At the PBEsol level, Fe5BiSe4 (Immm) (remark: not the ground state; doubtful: it relaxed to a cell whose proportions differ from the given one's by over 8%) shows a cell volume V (20 atoms) of 329.0 Å³ and a volume per atom of 16.45 Å³.

According to MACE-MPA-0 (machine-learned potential), ilmenite-type magnesium metagermanate has a cell volume V (hexagonal axes) of 302.5 Å³ and a number of formula units Z of 6.

At the PBE level, Sc2InGaO6 (R3) shows a cell volume V (hexagonal axes) of 355.2 Å³ and a number of formula units Z of 3.

At the rMS-RPBEl level, PtIr (Pmmn) shows a cell volume V of 57.87 Å³, a number of formula units Z of 2 and a volume per atom of 14.47 Å³.

At the r2SCAN level, MnIr4Al5 (P4/mmm) shows a cell volume V of 135.1 Å³ and a number of atoms in the cell of 10.

At the PBEsol level, VRu2Zn (Fm-3m) shows a cell volume V of 209.1 Å³ and a number of atoms in the cell of 16.

At the r2SCAN level, ScRuSb (R-3m) shows a cell volume V (hexagonal axes, Z = 6) of 371.0 Å³.

At the r2SCAN level, Y2H4Se (R-3m) shows a cell volume V (hexagonal axes, 21 atoms) of 264.2 Å³.